First-principles data

Formula  Symmetry  Case  Method  Lowest optical phonon at the zone centre (negative if imaginary) [cm⁻¹]
CsCl-type ruthenium monosilicide  -  -3.6% strain applied along the [111] axis  PBEsol  205.3
Na3RbAg2Bi2  Pm  -  HSE06  44.42